First-principles data

## tetragonal Cd₂AsI (I-42d, #122), temperature: 300
HSE06+D3 results
lattice thermal conductivity along c at 300 K by the Boltzmann equation in HSE06: 0.88 W/(m K)

## ZnAl2SiN4 (I-42m), temperature: 300
hybrid DFT (HSE06) results
lattice thermal conductivity along c at 300 K by the Boltzmann equation in HSE06: 72.08 W/(m K)

## rhombohedral ScIrB₂O₆ (R-3, #148), temperature: 300
hybrid DFT (HSE06) results
lattice thermal conductivity along c at 300 K by the Boltzmann equation in HSE06: 18.63 W/(m K)